Calculated properties

compound & space group & case & functional & result \\
\hline
ZnFeP2O7 & P21/c & - & r²SCAN+U & energy above the convex hull 2 meV per atom; crystal density 3.98 g cm⁻³ \\
LaIrF7 & P2_1/c & - & r²SCAN & density of states effective mass for electrons 36 m₀; effective density of states for electrons at room temperature 5.5e+21 cm⁻³; energy difference from the first conduction band to the next with the same spin 0.00 eV; effective mass (holes) 24 m₀; m*_DOS,h 18 m₀; valence-band effective DOS at room temperature 1.9e+21 cm⁻³ \\
Hf7NbC2N2 & Pmm2 & - & HSE12s & mean density of states in a window of roughly ±0.4 eV centred on E_F 0.354 states/eV per atom \\
Cu3(PO4)2 & P-1 & T = 300 K & r²SCAN & frequency at which the normalised accumulated lattice thermal conductivity for 100 nm crystallites reaches 50% 103 1/cm; frequency at which the normalised accumulated lattice thermal conductivity for 100 nm crystallites reaches 90% 235 1/cm \\
ScTlSSe & P-6m2 & - & r²SCAN & softest optical mode frequency at q = 0 (negative if unstable) 33.32 1/cm; ε_∞ (isotropic average) 8.395; directionally averaged long-wavelength refractive index 2.897 \\
ScIrCoGa & F-43m & - & LDA (VWN) & calculated E_g 0.0 eV \\
Rb3DyTm2O6 & C2/m & - & r²SCAN & effective mass of electrons 0.58 m₀ \\
W3Co3N & Fd-3m & - & r²SCAN & atomic volume 12 Å^3/atom \\
W2AlGe3 & P4mm & - & r²SCAN & 400–700 nm absorption cross section per volume of a sphere in water in the small-particle limit 6.6 μm²/μm³; 700–1350 nm absorption cross section per volume of a sphere in water in the small-particle limit 3.8 μm²/μm³ \\
PtS2 & R-3m & Pt-site vacancy, defect formation energy minimized over growth conditions & r²SCAN+rVV10 with HSE06 band edges & formation energy with the Fermi level at midgap 2.86 eV \\
Hf4SnC2Sb & P-6m2 & - & r²SCAN & nearest-neighbour bond length d(Hf–C) 2.29 Å; nearest-neighbour bond length d(Hf–Sb) 2.98 Å; nearest-neighbour bond length d(Hf–Sn) 3.06 Å \\
ZnIn2Cl2F2 & C2/m & - & r²SCAN+rVV10 shifted to the HSE06 gap & n at 589 nm along the indicatrix axis 23° from the crystallographic c axis 2.17; refractive index for 589 nm light polarised at an angle of 10° to the a-axis 2.36; index of refraction for b-polarized light (589 nm) 2.73 \\